1. NaBeAs [P-6m2]: PBEsol+D3(BJ) cell volume 53.79 Å³, number of atoms in the cell 3
2. Ta2V3Mn [R-3m]: HSE06 hybrid DFT cell volume V (hexagonal axes, Z = 3) 257.2 Å³
3. Cd2Hg2SeTe3 [R3m]: r2SCAN meta-GGA conventional cell volume (hexagonal axes) 812.0 Å³, number of atoms in the cell 24
4. BaFe12O19 [P63/mmc]: r2SCAN+U unit-cell volume 702.1 Å³, number of atoms in the cell 64